Simulation summary

Q: What does DFT-r2SCAN give for silver phosphate (Pmn21)?
A: The elastic constant C44 is 5.1 GPa, the elastic constant C55 is 6.1 GPa and the elastic constant C66 is 2.5 GPa.

Task: estimate the DFT-r2SCAN result for Zn4P6N12Se (I-43m) (remark: signs depend on the cell's orientation).
Answer: d14 (SHG) 3.07 pm/V

Q: What does DFT-r2SCAN give for InAlP2 (P-4m2) (at 300 K)?
A: The percentage ratio of third-order to harmonic forces under classical thermal sampling is 16, the 4ph percentage of the scattering rate of heat-carrying modes is 8 and the percentage of κ_lat carried by phonon coherences is 0.00.

Task: estimate the DFT-r2SCAN result for Hg5ThRa4 (P4/mmm).
Answer: mass per unit volume 9.85 g/cm3, energy relative to competing phases 51 meV per atom, crystal binding energy relative to isolated atoms 1.82 eV atom⁻¹ and total density of states (TDOS) at E_F 0.62 per eV per atom

Task: estimate the DFT-PBEsol result for In2AlYF8 (P-1).
Answer: average electronic part of the relative permittivity 3.173 and direction-averaged n(0) 1.781

Task: estimate the r2SCAN+rVV10 result for Ga2Mg2Te2S3 (P-3m1).
Answer: κ_ph,a (300 K, r2SCAN BTE) 5.24 W/m·K, κ_ph(300 K) parallel to b from the Peierls–Boltzmann equation at the r²SCAN level 5.24 W/m·K, lattice thermal conductivity along the c axis at room temperature (BTE, r2SCAN) 0.78 W/m·K, cutoff MFP giving half of the total lattice thermal conductivity at room temperature by the BTE with the r2SCAN meta-GGA 28.7 nm, Tr(κ_L)/3 of the isotopically pure material at room temperature (BTE, r2SCAN functional) 3.84 W/m·K and four-phonon scattering fraction for heat-carrying modes at room temperature from the Boltzmann transport equation with r2SCAN 10.3 %

Task: estimate the HSE06+D3 result for magnesium selenite (Pnma).
Answer: volume 11.0 Å3/atom

Q: What does r2SCAN+SOC give for RuMn3Sc2 (C2/m)?
A: The magnetocrystalline anisotropy K is 0.59 MJ/m³, the MCA energy is 0.12 meV per magnetic atom, the magnetocrystalline anisotropy field μ₀H_A is 5.0 T, the magnetic hardness parameter √(K/(μ₀M_s²)) is 2.90, the upper bound on (BH)_max is 18 kJ/m³ and the spin magnetization μ₀M is 0.30 T.

Task: estimate the r2SCAN+rVV10 result for Cu(110) (Fm-3m)/Rb2TeCl6(110) (Fm-3m).
Answer: closest atomic contact across the interface 2.24 Å and interfacial dipole shift 0.594 eV

Q: What does DFT-r2SCAN give for In5AgTi4 (P4/mmm)?
A: The logarithmic derivative of the magnetic moment with respect to volume is 6.28 and the modulus of hydrostatic compression is 88.9 GPa.

Task: estimate the r2SCAN+rVV10 shifted to the HSE06 gap result for PCl6I (P-421m).
Answer: n_⊥c (λ = 589 nm) 2.01 and refractive index for 589 nm light polarised parallel to the c-axis 1.89

Task: estimate the DFT-r2SCAN result for VRh3S4 (P-43m).
Answer: elastic constant C11 109 GPa, elastic constant C12 29.2 GPa and elastic constant C44 0.4 GPa

Task: estimate the r2SCAN+rVV10 result for SrPuBr4 (R-3m).
Answer: plutonium site moment 5.63 μ_B

Task: estimate the DFT-r2SCAN result for FeCu2SiS4 (I-42m) (temperature: 300 K).
Answer: phonon frequency below which 50% of the heat is carried for a grain size of 100 nm 57 1/cm and phonon frequency below which 90% of the heat is carried for a grain size of 100 nm 125 1/cm

Task: estimate the r2SCAN+U result for wolframite-type ReMnO4 (P2/c).
Answer: ΔE_f -1.93 eV atom⁻¹

Q: What does DFT-r2SCAN give for Tc2Sc (Fd-3m)?
A: The shear elastic modulus is 32.2 GPa and the E is 91.8 GPa.

Q: What does DFT-HSE06 give for ZrHf2O5Se (P21/c)?
A: The computed band gap is 2.51 eV.

Q: What does DFT-r2SCAN give for MgW2Ir3 (P4/mmm)?
A: The EFG tensor eigenvalue V_zz for Mg is 0.13 ×10²¹ V/m², the η of the EFG at Mg is 0.00, the modulus of the magnesium nuclear quadrupole coupling e²Qq/h is 0.617 MHz, the highest NQR transition frequency for Mg is 0.185 MHz, the EFG tensor eigenvalue V_zz for W is 3.82 ×10²¹ V/m² and the η of the EFG at W is 0.00.

Task: estimate the DFT-HSE06 result for a Cl interstitial defect in Al–Hf–O glass (25 at.% Al, 12.5 at.% Hf and 62.5 at.% O) (remark: this method failed its lab check; a learned potential made the glass).
Answer: standard deviation of the (+1/0) charge transition level above the VBM across sites 0.37 eV, standard deviation of the (0/-1) charge transition level above the VBM across sites 0.46 eV and standard deviation of the (+1/-1) charge transition level above the VBM across sites 0.29 eV

Task: estimate the r2SCAN+rVV10 result for 1L-ZrNCl/1L-phosphorene.
Answer: E_b 14.2 meV Å⁻², interfacial distance 3.44 Å and dipole-induced potential step at the interface -0.103 eV

Task: estimate the DFT-HSE06 result for ScBaHO2 (P3221).
Answer: computed minimum vertical gap between the valence and conduction bands 5.27 eV and computed fundamental gap including spin–orbit effects 5.15 eV

Task: estimate the r2SCAN+rVV10 shifted to the HSE06 gap result for C8H8B2F4 (P21/c).
Answer: zero-frequency electronic refractive index 1.71, ε_∞ 2.91, 589 nm refractive index 1.76, Δn (long-wavelength limit) 0.155, birefringence at 589 nm 0.173 and constringence 18

Q: What does G0W0@r2SCAN (with r2SCAN's spin-orbit coupling added) give for WHf3N6 (Cmc21)?
A: The computed lowest direct G₀W₀ quasiparticle gap including SOC is 2.96 eV and the smallest vertical gap minus band gap by single-shot GW including spin-orbit effects is 0.33 eV.

Q: What does r2SCAN+SOC give for SnAg2SrS4 (I222) (remark: The undoped crystal's own electrons and holes change the coefficient by 10 μV/K or more up to 10¹⁸ per cm³ at 600 K and up to 10¹⁹ at 900 K, and the second set's often at heavier doping and lower temperature too. Those values hang on the gap, and on giving electrons and holes the same relaxation time. r2SCAN usually makes a gap too narrow. HSE06 gives these bands a gap of 1.11 eV)?
A: The undoped conductivity σ along lattice vector a divided by scattering time τ at room temperature is 2.2e-05 ×10¹⁸ per Ω m s, the undoped conductivity σ along lattice vector a divided by scattering time τ at 600 K is 0.015 ×10¹⁸ per Ω m s, the undoped conductivity σ along lattice vector a divided by scattering time τ at 900 K is 0.17 ×10¹⁸ per Ω m s, the undoped electrical conductivity over relaxation time along the b axis at room temperature is 1.8e-05 ×10¹⁸ per Ω m s, the undoped electrical conductivity over relaxation time along the b axis at 600 K is 0.012 ×10¹⁸ per Ω m s and the undoped electrical conductivity over relaxation time along the b axis at 900 K is 0.13 ×10¹⁸ per Ω m s.